{"compound": "double perovskite YbNaCs₂Cl₆", "system": "(001) biaxial strain, ε = +1.2%", "method": "PET-OMat-S (machine-learned potential)", "total energy per atom referenced to zero strain [meV/atom]": 0.966, "mean biaxial stress (tension positive) [GPa]": 0.384}
{"compound": "orthorhombic Ca₃GeO₄Cl₂", "space_group": "Pnma, orthorhombic", "method": "r2SCAN meta-GGA", "largest phonon frequency in the Brillouin zone [cm-1]": 786, "highest zone-center longitudinal optical phonon frequency [cm-1]": 786, "DOS-weighted average phonon frequency ω_av [cm-1]": 292, "Debye temperature from the first moment of the phonon density of states [K]": 560, "widest phononic band gap [cm-1]": 159, "zero-point energy correction [meV/atom]": 54.2}
{"compound": "SmTaON2", "space_group": "Pnma", "system": "(100) surface", "method": "r²SCAN+rVV10", "surface energy per unit area [J/m^2]": 1.9}
{"compound": "Ge₀.₂Si₀.₃Te₀.₁₉Se₀.₃₁ glass", "method": "r²SCAN+rVV10", "remark": "a learned potential made the glass", "vibrational specific heat (harmonic, T = 100 K) [J g⁻¹ K⁻¹]": 0.210, "vibrational specific heat (harmonic, T = 150 K) [J g⁻¹ K⁻¹]": 0.258, "vibrational specific heat (harmonic, T = 200 K) [J g⁻¹ K⁻¹]": 0.287, "vibrational specific heat (harmonic, T = 250 K) [J g⁻¹ K⁻¹]": 0.305, "vibrational specific heat (harmonic, T = 300 K) [J g⁻¹ K⁻¹]": 0.316, "vibrational specific heat (harmonic, T = 400 K) [J g⁻¹ K⁻¹]": 0.329}